{"compound": "BaMg6Zn6", "space_group": "Immm, No. 71", "method": "r2SCAN", "remark": "metallic, and in good metals electrons carry most of the heat", "bulk over shear modulus": 1.36, "longitudinal sound speed [km/s]": 4.76, "transverse sound speed [km/s]": 2.90, "mean sound speed [km/s]": 3.20, "Debye temperature [K]": 353, "minimum lattice thermal conductivity [W/(m K)]": 0.81}